With PET-OMat-S (machine-learned potential), we obtain for NbP2 (C2/m, #12) a unit-cell volume of 196.1 Å³ and a number of formula units Z of 4.
With DFT-r2SCAN, we obtain for Ta2C (P-31m) a unit-cell volume of 124.1 Å³ and a number of atoms in the cell of 9.
Calculations on Bi2MnCa (P4/nmm, #129) with r2SCAN+rVV10 yield a unit-cell volume of 221.3 Å³ and a number of formula units Z of 2.
Calculations on SrCrB2O6 (P-1, #2) with r2SCAN+U yield a unit-cell volume of 109.8 Å³ and a number of formula units Z of 1.
With r2SCAN+D3(BJ), we obtain for PbSrF4 (P4/nmm, #129) a unit-cell volume (Z = 2) of 190.8 Å³.
With DFT-HSE06, we obtain for HgCsBrI2 (P21/m, #11) a unit-cell volume of 513.5 Å³, a number of formula units Z of 2 and a volume per atom of 51.35 Å³.
Calculations on TaNi (Pmma) with vdW-DF3-opt2 yield a unit-cell volume (Z = 2) of 56.10 Å³.
Calculations on Cu3V5Nb2 (Pmma, #51) with DFT-r2SCAN yield a unit-cell volume of 1114 Å³ and a number of formula units Z of 8.
With PW91, we obtain for Pd a unit-cell volume (4 atoms) of 61.22 Å³.
Calculations on Cu3Cr (Pm-3m, #221) with DFT-r2SCAN (remark: not the ground state; doubtful) yield a unit-cell volume (4 atoms) of 50.41 Å³ and a volume per atom of 12.60 Å³.
With DFT-r2SCAN, we obtain for MnRuIrSi (F-43m) a unit-cell volume (Z = 4) of 208.8 Å³.
Calculations on Ni3CoMo (Cm, #8) with DFT-r2SCAN (remark: doubtful) yield a unit-cell volume of 114.5 Å³ and a number of formula units Z of 2.
With DFT-r2SCAN, we obtain for CuCaO2 (Cmmm, #65) a unit-cell volume (Z = 4) of 192.0 Å³.
With DFT-PBEsol, we obtain for YScInN3 (P3m1) a unit-cell volume of 75.98 Å³, a number of atoms in the cell of 6 and a volume per atom of 12.66 Å³.
With DFT-r2SCAN, we obtain for Ru2CaGeN (Cmcm, #63) a unit-cell volume of 308.6 Å³, a number of formula units Z of 4 and a volume per atom of 15.43 Å³.
Calculations on Mo2MnMgN4 (P-3m1, #164) with SevenNet-l3i5 (machine-learned potential) yield a unit-cell volume of 78.62 Å³, a number of atoms in the cell of 8 and a volume per atom of 9.827 Å³.
With rev-vdW-DF2, we obtain for Cr2SeTe (P4mm, #99) a unit-cell volume (4 atoms) of 80.78 Å³ and a volume per atom of 20.20 Å³.
Calculations on Hg3ZnSe2TeS (Pm) with AM05 yield a unit-cell volume of 226.8 Å³ and a number of formula units Z of 1.
Calculations on SnGeSe4 (I-4, #82) with PET-OMat-S (machine-learned potential) yield a unit-cell volume of 387.7 Å³ and a number of formula units Z of 2.
With OFR2, we obtain for Al2Zr2C3 (C2/m, #12) a unit-cell volume (Z = 2) of 180.7 Å³.
Calculations on Sn3InY2 (Cmmm, #65) with r2SCAN+rVV10 yield a unit-cell volume (Z = 2) of 305.6 Å³.
With r2SCAN-L, we obtain for L12 PdAu3 (Pm-3m) a unit-cell volume of 69.40 Å³ and a number of formula units Z of 1.
Calculations on Ti6Al2N (Fm-3m) with MACE-MPA-0 (machine-learned potential) yield a unit-cell volume (36 atoms) of 547.9 Å³.
With PET-OMat-S (machine-learned potential), we obtain for Fe4MoTa (P-3m1, #164) a unit-cell volume (Z = 2) of 150.7 Å³.
Calculations on arsenopyrite-type RuSbTe with r2SCAN+rVV10 yield a unit-cell volume (12 atoms) of 264.6 Å³.
Calculations on In4Sb3Bi (P-43m, #215) with LDA+SOC yield a unit-cell volume of 275.0 Å³ and a number of atoms in the cell of 8.
Calculations on CoCuBr4 (I-4, #82) with r2SCAN+U+rVV10 yield a unit-cell volume (Z = 2) of 339.7 Å³.
Calculations on Sn4Co2Mn (R-3m, #166) with MACE-MPA-0 (machine-learned potential) yield a unit-cell volume (hexagonal axes) of 381.6 Å³ and a number of formula units Z of 3.
With r2SCAN+rVV10, we obtain for Ga2Ag2SeS3 (C2, #5) a unit-cell volume (16 atoms) of 351.4 Å³ and a volume per atom of 21.96 Å³.
Calculations on Ga2Y (P6/mmm, #191) with DFT (LDA) yield a unit-cell volume (3 atoms) of 58.57 Å³.
With DFT-PBE, we obtain for NbNaO2 (P63/mmc, #194) a unit-cell volume (Z = 2) of 89.75 Å³.
Calculations on Ag2BrCl3 (Pm, #6) with r2SCAN+D3(BJ) yield a unit-cell volume of 148.2 Å³ and a number of formula units Z of 1.